C8H6Br2CdN4(001) slab (Cmcm), terminated by Br over CdC8N4H6, from the bulk band edges by HSE → CBM depth below vacuum 4.81 eV